{"formula": "Sr2Si", "sg": "C2/m", "case": "no spin", "xc": "r²SCAN", "ρ_calc [g/cm3]": 3.08, "atomization energy per atom [eV atom⁻¹]": 3.06, "DOS(EF) [per eV per atom]": 0.684}
{"formula": "Fe0.71Ni0.09W0.06B0.14 glass", "xc": "r²SCAN", "remark": "a learned potential made the glass", "volumetric mass density [g/cm3]": 8.558, "mean coordination number (MCN)": 12.315, "mean bond length ⟨d⟩ [Å]": 2.520, "formation energy [eV atom⁻¹]": 0.096}
{"formula": "NiSnSb2S6", "sg": "P2_1/c", "case": "no spin", "xc": "r2SCAN+rVV10", "ρ_calc [g/cm3]": 4.66, "atomization energy per atom [eV atom⁻¹]": 3.58}
{"formula": "TaNbAs4", "sg": "P2/c", "case": "2 + 2 superlattice", "xc": "r²SCAN", "ρ_calc [g/cm3]": 8.752, "avg. NN distance rNN [Å]": 2.604, "a [Å]": 7.817, "unit-cell parameter b [Å]": 6.840, "length of lattice vector c [Å]": 9.368, "conventional unit cell angle β [°]": 119.7}
{"formula": "Ge0.47Se0.53 glass", "xc": "r2SCAN+rVV10", "remark": "a learned potential made the glass", "density d [g/cm3]": 4.69}
{"formula": "Sn4O7F", "sg": "Imm2", "xc": "r²SCAN", "ρ_calc [g/cm3]": 6.53, "energy relative to competing phases [meV per atom]": 105, "atomization energy per atom [eV atom⁻¹]": 4.61, "DOS(EF) [per eV per atom]": 0.08}
{"formula": "FrRaSiPN4", "sg": "Cmc2_1", "xc": "r2SCAN+D4", "ρ_calc [g/cm3]": 6.83, "energy relative to competing phases [meV per atom]": 23}
{"formula": "Ca2MgZn4In3", "sg": "P-4m2", "xc": "r²SCAN", "ρ_calc [g/cm3]": 5.27}
{"formula": "Bi2Se3", "sg": "P-42_1c", "xc": "r²SCAN", "ρ_calc [g/cm3]": 6.448, "avg. NN distance rNN [Å]": 2.768, "a [Å]": 9.683, "length of lattice vector c [Å]": 7.195, "Se-site bond distance averaged over the first neighbor shell [Å]": 2.857, "expt.": "Bi2Se3 (R-3m): density 7.66 g/cm³"}
{"formula": "ScHfZnSn", "sg": "P4mm", "xc": "r²SCAN", "ρ_calc [g/cm3]": 8.442, "avg. NN distance rNN [Å]": 2.946, "a [Å]": 3.123, "length of lattice vector c [Å]": 8.217, "mean distance between the tin site and the 12 closest atoms [Å]": 3.143}
{"formula": "SrCuScTe3", "sg": "Pnma", "xc": "r²SCAN", "ρ_calc [g/cm3]": 5.71, "energy relative to competing phases [meV per atom]": -3, "atomization energy per atom [eV atom⁻¹]": 4.06}
{"formula": "kesterite Ag2ZnSiSe4", "xc": "r²SCAN", "ρ_calc [g/cm3]": 5.38, "energy relative to competing phases [meV per atom]": 6, "atomization energy per atom [eV atom⁻¹]": 3.22}
{"formula": "Ca2Ir2Ag", "sg": "Immm", "xc": "r²SCAN", "ρ_calc [g/cm3]": 8.905, "avg. NN distance rNN [Å]": 2.722, "mean separation ⟨d⟩ between iridium and its 10 closest neighbors [Å]": 2.924}
{"formula": "Y0.43Hf0.24Zr0.23Al0.1O1.735 glass", "xc": "r2SCAN+rVV10", "remark": "a learned potential made the glass", "volumetric mass density [g/cm3]": 6.205, "E-modulus [GPa]": 128.513, "⟨CN_cation⟩": 6.215, "mean bond length ⟨d⟩ [Å]": 2.177, "formation energy [eV atom⁻¹]": -3.731}
{"formula": "YCl", "sg": "R-3m", "xc": "r2SCAN+rVV10", "ρ_calc [g/cm3]": 3.73}
{"formula": "Zn0.69Sn0.24Al0.07O1.275 glass", "xc": "r2SCAN+rVV10", "remark": "a learned potential made the glass", "density d [g/cm3]": 5.84}
{"formula": "Hf2Zr2MnFe3", "sg": "P4mm", "case": "2 + 2 superlattice", "xc": "PBEsol", "ρ_calc [g/cm3]": 10.46, "avg. NN distance rNN [Å]": 2.685, "a [Å]": 3.115, "length of lattice vector c [Å]": 12.47, "mean separation ⟨d⟩ between hafnium and its 8 closest neighbors [Å]": 2.693, "mean separation ⟨d⟩ between zirconium and its 8 closest neighbors [Å]": 2.704}
{"formula": "MgTe", "sg": "P-6m2", "xc": "r²SCAN", "ρ_calc [g/cm3]": 4.55, "energy relative to competing phases [meV per atom]": 328, "DOS(EF) [per eV per atom]": 0.21, "expt.": "MgTe (wurtzite, P63mc): density 3.85 g/cm³"}
{"formula": "CaZnAsH", "sg": "R-3m", "xc": "PBEsol", "ρ_calc [g/cm3]": 4.354, "avg. NN distance rNN [Å]": 2.147, "a [Å]": 4.090, "length of lattice vector c [Å]": 28.65, "mean distance between the arsenic site and the 3 closest atoms [Å]": 2.471}
{"formula": "LiCu10Ta4Ni2S16", "sg": "P-4m2", "xc": "r2SCAN+rVV10", "ρ_calc [g/cm3]": 5.16, "energy relative to competing phases [meV per atom]": 42, "atomization energy per atom [eV atom⁻¹]": 4.80, "DOS(EF) [per eV per atom]": 0.25}
{"formula": "Cu3Bi", "sg": "I4/mmm", "xc": "r²SCAN", "ρ_calc [g/cm3]": 10.56, "avg. NN distance rNN [Å]": 2.810, "a [Å]": 3.981, "length of lattice vector c [Å]": 7.932, "shortest Bi nearest-neighbor distance [Å]": 2.810}
{"formula": "Ca3TeSe2", "sg": "P-3m1", "xc": "r²SCAN", "ρ_calc [g/cm3]": 3.99, "energy relative to competing phases [meV per atom]": 18, "atomization energy per atom [eV atom⁻¹]": 4.44}
{"formula": "L21 Fe2CrGa", "xc": "PBEsol", "ρ_calc [g/cm3]": 8.78, "energy relative to competing phases [meV per atom]": 35, "DOS(EF) [per eV per atom]": 0.94}
{"formula": "Ba2MgSbO6", "sg": "Fm-3m", "xc": "r²SCAN", "ρ_calc [g/cm3]": 6.24}